Simulation summary

PBEsol+DMFT at 600 K, paramagnetic run on Fe3 O8 Si2 (P2₁/c) (remark: probably too wide) finished: DMFT band gap in the paramagnetic phase = 4.42 eV
r2SCAN+DMFT at 600 K, paramagnetic run on CrTiO4 (Cmmm), double counting: following, bands: r2scan, kelvin: 600 finished: DMFT band gap in the paramagnetic phase = 0.0 eV, largest persistent on-site moment along one axis in the paramagnetic DMFT solution = 1.96 Bohr magnetons, max. local √⟨m_z²⟩ (DMFT) = 2.33 Bohr magnetons